Compound & Symmetry & Functional & Result \\
\hline
rhombohedral Ge3C & R3m, rhombohedral & PBE & conventional cell volume (hexagonal axes, Z = 3) 213.8 Å³ \\
monoclinic MoWSe2Te2 & Pm, monoclinic & rev-vdW-DF2 & volume of the conventional unit cell 140.4 Å³; number of formula units Z 1 \\
TlRe3S4Cl2 & P-1 & r2SCAN+rVV10 & volume of the unit cell (Z = 4) 897.6 Å³ \\
hexagonal CrWTaN3 & P-6, hexagonal & PBEsol & unit cell volume (Z = 1) 62.04 Å³ \\